Formula, Symmetry, Case, Method, Remark, Result
Rb3Cd2Cl4F3, "Imm2, #44", -, r2SCAN+rVV10 shifted to the HSE06 gap, -, long-wavelength refractive index 1.62; ε∞ 2.64; refractive index n (λ = 589 nm) 1.64; zero-frequency electronic birefringence Δn(0) 0.058; birefringence at 589 nm 0.063; constringence 47
Sr4NF5, "Immm, #71", -, r2SCAN meta-GGA, -, per-axis rms displacement of Sr atoms from equilibrium at 298 K 0.089 Å; per-axis rms displacement of N atoms from equilibrium at 298 K 0.093 Å; per-axis rms displacement of F atoms from equilibrium at 298 K 0.119 Å
Cs2Y2PaSe6, "C2/m, #12", -, r2SCAN+rVV10, -, ΔE to next VB (same spin) 1.83 eV; energy offset to the valence-band maximum of the other spin channel 1.74 eV
KNaPbF6, "P-31c, #163", -, r2SCAN meta-GGA, -, electronic band gap at the r2SCAN level without SOC 4.56 eV
Fr2ZrW3O12, "C2, #5", Zr_i, r2SCAN with HSE06 band edges, -, number of unpaired electrons per defect of charge +4 0.00; number of unpaired electrons per defect of charge +3 1
ZnSnS3, "R-3, #148", -, r2SCAN meta-GGA, -, volume 22.1 Å³/atom
Li4OBr2, I4/mmm, "+2% biaxial strain in the (110) plane, other dimensions held", AM05, -, strain energy 2.991 meV atom⁻¹; ⟨σ∥⟩ (tension positive) 1.492 GPa
K3VO3S, "P21/m, #11", p-type transport, r2SCAN with spin–orbit coupling, "The holes are so heavy that they may hop rather than move in bands, which the calculation assumes", Seebeck coefficient S at T = 600 K and doping concentration 1e+18 cm⁻³ 799 uV/K; Seebeck coefficient S at T = 600 K and doping concentration 1e+19 cm⁻³ 600 uV/K; Seebeck coefficient S at T = 600 K and doping concentration 1e+20 cm⁻³ 401 uV/K; Seebeck coefficient S at T = 600 K and doping concentration 1e+21 cm⁻³ 199 uV/K
Cd2GeSiP4, "I-4, #82", "(101) slab, half a plane of P termination above Cd, from the bulk band edges", r2SCAN meta-GGA, -, surface electron affinity χ 3.36 eV
Cm6ReO12, "R-3, #148", -, r2SCAN meta-GGA, -, ΔE to next VB (same spin) 0.37 eV
SrAuSn2, Cmcm, -, r2SCAN meta-GGA, -, CIELAB lightness L* 73; colour parameter a* 2; CIELAB b* -4; C* 5
PmMg2Cu4Ge4, "I4/mmm, #139", -, r2SCAN meta-GGA, 4f moments left out, net spin moment 0.00 μB per atom
Sr2CaCu6(BO3)6, "C2, #5", -, r2SCAN+U, -, net spin moment 0.00 μB per atom
Sc2Mo3O12, "Pbcn, #60", -, r2SCAN meta-GGA, -, heat of formation -2.67 eV per atom
Nd2O2(CN2), P-3m1, at 300 K, r2SCAN meta-GGA, -, "lattice contribution to the thermal conductivity parallel to a 11 W/m-K; κL,b 11 W/m-K; phonon thermal conductivity parallel to c 5.3 W/m-K"
Ca4As2ClBr, "P2/m, #10", -, r2SCAN+rVV10+SOC, -, volume 27.0 Å³/atom
KAg2SnF8, "P2/m, #10", -, r2SCAN meta-GGA, -, energy above the convex hull 54 meV atom⁻¹; E_coh 3.58 eV per atom; D_calc 4.70 g/cm3; ΔEf with SOC -2.172 eV per atom
Fr2SrV4O12, P4/mmm, at 300 K, r2SCAN+U, -, constant-volume heat capacity 1.68 MJ/(m³ K)
Cu11Sb3, "Amm2, #38", -, r2SCAN meta-GGA, -, CIELAB lightness L* 83; colour parameter a* 0.00; CIELAB b* 3; C* 3
C20H10CoN12, P-1, -, r2SCAN+rVV10, -, elastic shear modulus 6.8 GPa; Young's modulus 17.6 GPa; transverse contraction ratio 0.30; D_calc 1.61 g/cm3; bulk modulus (K) 13.4 GPa; universal anisotropic index 5.1
Rb2Zn(SeO4)2·6H2O, "P21/c, #14", -, r2SCAN meta-GGA, -, elastic shear modulus 9.6 GPa; Young's modulus 25.7 GPa; transverse contraction ratio 0.34; D_calc 2.91 g/cm3; bulk modulus (K) 26.0 GPa; universal anisotropic index 0.80
AlTiNbO6, "P42nm, #102", (100) slab, r2SCAN meta-GGA, -, surface formation energy 1.11 J m-2
KEu(NH2)4, "C2/c, #15", -, HSE06 hybrid DFT, -, calculated bandgap energy 2.50 eV
K2HfH6, "P-62m, #189", Nb_Hf, HSE06 hybrid DFT, -, (+1/0) donor level above the valence band 3.85 eV; (+1/0) donor level below the conduction band 1.03 eV; (0/−1) acceptor level above the valence band 4.14 eV; (0/−1) acceptor level below the conduction band 0.75 eV